Simulation summary

DFT (r2SCAN) gives monoclinic InPd₂Ge in P2₁/m a modulus of the indium nuclear quadrupole coupling e²Qq/h of 154 MHz, a highest nuclear quadrupole resonance frequency of indium of 25.4 MHz, a principal component of the electric field gradient at the germanium site of -7.42 ×10²¹ V/m², a Ge quadrupolar asymmetry parameter ηQ of 0.38, a modulus of the germanium nuclear quadrupole coupling e²Qq/h of 35.1 MHz and a highest nuclear quadrupole resonance frequency of germanium of 5.79 MHz. DFT (r2SCAN) predicts that tetragonal Pd₅CaSrGe₂ in P4/mmm has a modulus of the calcium nuclear quadrupole coupling e²Qq/h of 2.06 MHz, a highest nuclear quadrupole resonance frequency of calcium of 0.440 MHz, a principal component of the electric field gradient at the germanium site of 4.61 ×10²¹ V/m², a Ge quadrupolar asymmetry parameter ηQ of 0.00, a modulus of the germanium nuclear quadrupole coupling e²Qq/h of 21.8 MHz and a highest nuclear quadrupole resonance frequency of germanium of 3.64 MHz. DFT (r2SCAN) gives monoclinic GaCaTeO₅ in C2/c a modulus of the gallium nuclear quadrupole coupling e²Qq/h of 14.4 MHz, a highest nuclear quadrupole resonance frequency of gallium of 7.33 MHz, a principal component of the electric field gradient at the tellurium site of -4.67 ×10²¹ V/m² and a Te quadrupolar asymmetry parameter ηQ of 0.37. DFT (r2SCAN) gives tetragonal ZnPt₉Hf₂ in P4/mmm a modulus of the zinc nuclear quadrupole coupling e²Qq/h of 1.67 MHz and a highest nuclear quadrupole resonance frequency of zinc of 0.502 MHz. DFT (r2SCAN) predicts that hexagonal Al₃Ni₂Zr in P6/mmm has a modulus of the nickel nuclear quadrupole coupling e²Qq/h of 5.24 MHz, a highest nuclear quadrupole resonance frequency of nickel of 2.62 MHz, a principal component of the electric field gradient at the aluminum site of 1.86 ×10²¹ V/m², an Al quadrupolar asymmetry parameter ηQ of 0.70, a modulus of the aluminum nuclear quadrupole coupling e²Qq/h of 6.58 MHz and a highest nuclear quadrupole resonance frequency of aluminum of 1.83 MHz. DFT (r2SCAN) predicts that NaCa2OsO6 in P21/c has a modulus of the calcium nuclear quadrupole coupling e²Qq/h of 2.59 MHz and a highest nuclear quadrupole resonance frequency of calcium of 0.504 MHz. DFT (r2SCAN) gives triclinic NiAg₂GeS₄ in P1 a modulus of the germanium nuclear quadrupole coupling e²Qq/h of 3.30 MHz and a highest nuclear quadrupole resonance frequency of germanium of 0.520 MHz. DFT (r2SCAN) gives tetragonal AuLaCa₂Ba in P4/mmm a modulus of the calcium nuclear quadrupole coupling e²Qq/h of 4.97 MHz, a highest nuclear quadrupole resonance frequency of calcium of 1.06 MHz, a principal component of the electric field gradient at the lanthanum site of -8.89 ×10²¹ V/m², a La quadrupolar asymmetry parameter ηQ of 0.00, a modulus of the lanthanum nuclear quadrupole coupling e²Qq/h of 44.3 MHz and a highest nuclear quadrupole resonance frequency of lanthanum of 9.49 MHz. DFT (r2SCAN) gives Ba2UO2N2 in I4/mmm a modulus of the nitrogen nuclear quadrupole coupling e²Qq/h of 0.411 MHz and a highest nuclear quadrupole resonance frequency of nitrogen of 0.333 MHz. DFT (r2SCAN) gives tetragonal Pt₂PdZr in P4/mmm a modulus of the palladium nuclear quadrupole coupling e²Qq/h of 109 MHz and a highest nuclear quadrupole resonance frequency of palladium of 32.7 MHz. DFT (r2SCAN) gives tetragonal Ni₂MgLa₂ in P4/mbm a modulus of the magnesium nuclear quadrupole coupling e²Qq/h of 3.05 MHz, a highest nuclear quadrupole resonance frequency of magnesium of 0.916 MHz, a principal component of the electric field gradient at the nickel site of 3.98 ×10²¹ V/m², a Ni quadrupolar asymmetry parameter ηQ of 0.11, a modulus of the nickel nuclear quadrupole coupling e²Qq/h of 15.6 MHz and a highest nuclear quadrupole resonance frequency of nickel of 7.81 MHz. DFT (r2SCAN) gives orthorhombic Mo₂InKO₈ in Pnma a modulus of the indium nuclear quadrupole coupling e²Qq/h of 41.7 MHz and a highest nuclear quadrupole resonance frequency of indium of 6.88 MHz. DFT (r2SCAN) gives tetragonal InZn₂Ti₃ in P4/mmm a modulus of the indium nuclear quadrupole coupling e²Qq/h of 222 MHz and a highest nuclear quadrupole resonance frequency of indium of 37.1 MHz. DFT (r2SCAN) gives Ca3Pd6In2 in Im-3m a modulus of the palladium nuclear quadrupole coupling e²Qq/h of 143 MHz, a highest nuclear quadrupole resonance frequency of palladium of 38.2 MHz, a principal component of the electric field gradient at the indium site of 17.6 ×10²¹ V/m², an In quadrupolar asymmetry parameter ηQ of 0.00, a modulus of the indium nuclear quadrupole coupling e²Qq/h of 329 MHz and a highest nuclear quadrupole resonance frequency of indium of 54.8 MHz. DFT (r2SCAN) gives orthorhombic Co₂CeGeN in Cmcm a modulus of the germanium nuclear quadrupole coupling e²Qq/h of 13.3 MHz, a highest nuclear quadrupole resonance frequency of germanium of 2.21 MHz, a principal component of the electric field gradient at the nitrogen site of 0.69 ×10²¹ V/m², a N quadrupolar asymmetry parameter ηQ of 0.48, a modulus of the nitrogen nuclear quadrupole coupling e²Qq/h of 0.339 MHz and a highest nuclear quadrupole resonance frequency of nitrogen of 0.295 MHz. r2SCAN+rVV10 gives hexagonal GaSr₃Na₃P₄ in P6₃mc a modulus of the strontium nuclear quadrupole coupling e²Qq/h of 23.5 MHz, a highest nuclear quadrupole resonance frequency of strontium of 3.63 MHz, a principal component of the electric field gradient at the gallium site of 2.89 ×10²¹ V/m², a Ga quadrupolar asymmetry parameter ηQ of 0.00, a modulus of the gallium nuclear quadrupole coupling e²Qq/h of 11.9 MHz and a highest nuclear quadrupole resonance frequency of gallium of 5.97 MHz.